## Rb8Au3Br4Cl (R-3m)
r²SCAN+rVV10 results
Rb 4p orbital occupancy per atom: 6.0
occupied Rb 4p band center relative to the valence band maximum: -9.71 eV
Au 5d orbital occupancy per atom: 10
occupied Au 5d band center relative to the valence band maximum: -1.05 eV
Br 4p orbital occupancy per atom: 5.8
occupied Br 4p band center relative to the valence band maximum: -1.41 eV

## Ca3BiP (Pmmn)
r²SCAN+rVV10 results
Bi 6s orbital occupancy per atom: 1.8
occupied Bi 6s band center relative to the valence band maximum: -9.83 eV
Bi 6p orbital occupancy per atom: 4.9
occupied Bi 6p band center relative to the valence band maximum: -1.18 eV
P 3p orbital occupancy per atom: 5.0
occupied P 3p band center relative to the valence band maximum: -1.74 eV

## Rb2AgPu3O12 (R-3m)
r²SCAN+U results
Pu 5f orbital occupancy per atom: 4.8
occupied Pu 5f band center relative to the valence band maximum: -2.12 eV
O 2p orbital occupancy per atom: 4.4
occupied O 2p band center relative to the valence band maximum: -2.54 eV

## HfTiN (P3m1)
r²SCAN results
Hf 5d orbital occupancy per atom: 2.7
centroid of the occupied Hf 5d PDOS (EF = 0): -2.26 eV
Ti 3d orbital occupancy per atom: 2.7
centroid of the occupied Ti 3d PDOS (EF = 0): -1.86 eV
N 2p orbital occupancy per atom: 4.1
centroid of the occupied N 2p PDOS (EF = 0): -5.22 eV

## Zr5Co2Pt (I4/mcm)
r²SCAN results
Zr 4d orbital occupancy per atom: 3.1
centroid of the occupied Zr 4d PDOS (EF = 0): -2.03 eV
Co 3d orbital occupancy per atom: 7.9
centroid of the occupied Co 3d PDOS (EF = 0): -2.01 eV
Pt 5d orbital occupancy per atom: 8.8
centroid of the occupied Pt 5d PDOS (EF = 0): -4.11 eV

## ScFeCoSi2 (I-4m2)
r²SCAN results
Si 3p orbital occupancy per atom: 3.1
centroid of the occupied Si 3p PDOS (EF = 0): -3.72 eV

## Ta2VAu2 (I4/mmm)
r²SCAN results
Ta 5d orbital occupancy per atom: 4.0
centroid of the occupied Ta 5d PDOS (EF = 0): -2.38 eV
V 3d orbital occupancy per atom: 4.0
centroid of the occupied V 3d PDOS (EF = 0): -1.37 eV
Au 5d orbital occupancy per atom: 9.5
centroid of the occupied Au 5d PDOS (EF = 0): -5.41 eV

## RbCuZnSe2 (Cmme)
r²SCAN+rVV10 results
Rb 4p orbital occupancy per atom: 6.0
occupied Rb 4p band center relative to the valence band maximum: -11.34 eV
Cu 3d orbital occupancy per atom: 9.8
occupied Cu 3d band center relative to the valence band maximum: -1.51 eV
Zn 3d orbital occupancy per atom: 10
occupied Zn 3d band center relative to the valence band maximum: -6.82 eV

## Er11In6Si4 (I4/mmm)
r²SCAN results
Er 5d orbital occupancy per atom: 2.0
centroid of the occupied Er 5d PDOS (EF = 0): -1.92 eV
In 5s orbital occupancy per atom: 1.1
centroid of the occupied In 5s PDOS (EF = 0): -5.63 eV
In 5p orbital occupancy per atom: 2.4
centroid of the occupied In 5p PDOS (EF = 0): -2.08 eV

## CuBC4N4 (copper(I) tetracyanoborate) (P-43m)
r²SCAN results
N 2p orbital occupancy per atom: 3.6
occupied N 2p band center relative to the valence band maximum: -4.82 eV

## C26H30N12O8 (P-1)
r²SCAN+rVV10 results
C 2p orbital occupancy per atom: 2.5
occupied C 2p band center relative to the valence band maximum: -5.24 eV
H 1s orbital occupancy per atom: 0.6
occupied H 1s band center relative to the valence band maximum: -5.99 eV
O 2p orbital occupancy per atom: 4.7
occupied O 2p band center relative to the valence band maximum: -3.20 eV

## TiMoN2 (P4/mmm)
r²SCAN results
Ti 3d orbital occupancy per atom: 2.5
centroid of the occupied Ti 3d PDOS (EF = 0): -3.99 eV
Mo 4d orbital occupancy per atom: 4.5
centroid of the occupied Mo 4d PDOS (EF = 0): -4.10 eV
N 2p orbital occupancy per atom: 4.2
centroid of the occupied N 2p PDOS (EF = 0): -6.03 eV

## PdRuTe4 (P21/c)
r²SCAN results
Pd 4d orbital occupancy per atom: 9.2
centroid of the occupied Pd 4d PDOS (EF = 0): -3.51 eV
Ru 4d orbital occupancy per atom: 7.5
centroid of the occupied Ru 4d PDOS (EF = 0): -2.56 eV
Te 5s orbital occupancy per atom: 1.8
centroid of the occupied Te 5s PDOS (EF = 0): -12.13 eV

## hexagonal ZrP (P63/mmc)
r²SCAN results
Zr 4d orbital occupancy per atom: 3.1
centroid of the occupied Zr 4d PDOS (EF = 0): -3.23 eV
P 3p orbital occupancy per atom: 3.8
centroid of the occupied P 3p PDOS (EF = 0): -3.83 eV